First-principles data

crystal  symmetry  functional  result
tetragonal CoNiP  P4/nmm  DFT-r2SCAN  average Bader volume per Co atom 10.1 Å³; average Bader volume per Ni atom 9.2 Å³; average Bader volume per P atom 12.8 Å³
tetragonal BeCd₃S₄  I4̄2m  DFT-r2SCAN  average Bader volume per Cd atom 20.1 Å³; average Bader volume per Be atom 2.1 Å³; average Bader volume per S atom 28.5 Å³